DFT (r2SCAN) run on Ba6Na (P-1) finished: cell volume V = 445.2 Å³, number of formula units Z = 1
DFT (r2SCAN) run on AuCu2Sn4 (C2/m) finished: cell volume V (14 atoms) = 293.8 Å³
r2SCAN+D4 run on LaOI (P4/nmm) finished: cell volume V = 160.5 Å³, number of formula units Z = 2, volume per atom = 26.75 Å³
PET-OMAD-S (machine-learned potential) run on MgHg2ZnTe4 (Pmm2) finished: cell volume V = 260.3 Å³, number of atoms in the cell = 8
hybrid DFT (HSE06) run on HO2SrV (P4/mmm) finished: cell volume V (5 atoms) = 56.77 Å³
SevenNet-l3i5+D3(BJ) (machine-learned potential) run on BiSF (P3m1) finished: cell volume V = 60.25 Å³, number of atoms in the cell = 3
DFT (r2SCAN) run on Fe8CoNi3 (C2/m) finished: cell volume V = 277.4 Å³, number of formula units Z = 2
SCAN+rVV10 run on Mg2ZnSb2 (P3m1) finished: cell volume V (Z = 1) = 121.2 Å³